crystal  symmetry  method  remark  result
orthorhombic Nb₂HfC₂  Immm, #71  PET-MAD-S 1.6 (machine-learned potential)  -  cell volume 137.4 Å³; number of atoms in the cell 10
rhombohedral BiTl₃Se₃  R3m, #160  r²SCAN+rVV10  -  unit cell volume (hexagonal axes, Z = 3) 639.9 Å³; volume per atom 30.47 Å³
tetragonal PtIrRuNi  P4mm, #99  r2SCAN  -  conventional cell volume (Z = 1) 53.80 Å³
Nb3Si2  P4/mbm  optB88-vdW  -  unit cell volume 160.6 Å³; number of formula units Z 2
rhombohedral HgMg₃S₂Se₂  R3m, #160  r²SCAN+D3(BJ)  -  unit cell volume (hexagonal axes, 24 atoms) 596.8 Å³
hexagonal Pt₆NdB₂  P6/mmm, #191  r²SCAN+rVV10  -  unit cell volume 148.6 Å³; number of atoms in the cell 9
ZnCdSeTe  Pmm2  Stillinger-Weber (force field)  -  cell volume 336.1 Å³; number of atoms in the cell 12
BaSrSb2O4Cl2  Amm2  r²SCAN+rVV10  -  cell volume V 391.1 Å³; number of formula units Z 2
tetragonal OsCoV₂  P4/mmm, #123  LDA  -  conventional cell volume 49.13 Å³; number of atoms in the cell 4
monoclinic Pd₃PtZr₄Si₄  Pm, #6  PET-OMat-S (machine-learned potential)  -  cell volume 199.0 Å³; number of atoms in the cell 12
trigonal NbHf₄CrN₆  P-3m1, #164  PET-OMat-S (machine-learned potential)  -  volume of the conventional unit cell 132.5 Å³; number of atoms in the cell 12
cubic tungsten(III) fluoride  Pm-3m, #221  HSE06+D3  -  unit cell volume 67.92 Å³; number of atoms in the cell 4; volume per atom 16.98 Å³
tetragonal LaMg  P4/nmm, #129  mBEEF  -  cell volume 119.3 Å³; number of formula units Z 2
hexagonal Pt₈GdSrB₂  P6/mmm, #191  r2SCAN  -  unit-cell volume 196.9 Å³; number of formula units Z 1
orthorhombic Al₄MoTi  F222, #22  PBE  -  volume of the unit cell 384.2 Å³; number of formula units Z 4
KGaF4  I-4m2  LDA  -  unit-cell volume (12 atoms) 174.2 Å³
SiGeCO6  P2  MACE-MPA-0 (machine-learned potential)  -  unit cell volume (Z = 1) 112.6 Å³
orthorhombic InBiY₂S₆  Ibca, #73  r2SCAN  -  conventional cell volume (Z = 8) 2049 Å³
GeSi3O8  P-4  PET-OMat-S (machine-learned potential)  -  volume of the conventional unit cell 188.0 Å³; number of formula units Z 1
tetragonal Co₂Ta₃  I4/mmm, #139  r2SCAN  -  unit cell volume 149.4 Å³; number of formula units Z 2; volume per atom 14.94 Å³
Cs3Bi  Fm-3m  r²SCAN+rVV10  -  cell volume V 783.2 Å³; number of atoms in the cell 16
cubic UCoBa₂O₆  Fm-3m, #225  r²SCAN+U  -  volume of the unit cell (Z = 4) 591.6 Å³; volume per atom 14.79 Å³
tetragonal AlInP₂  I-42d, #122  revPBE  -  unit-cell volume 381.1 Å³; number of atoms in the cell 16
rhombohedral arsenious oxide  R3m, #160  rev-vdW-DF2  doubtful: it relaxed to a cell whose proportions differ from the given one's by over 8%  unit cell volume (hexagonal axes) 267.5 Å³; number of atoms in the cell 15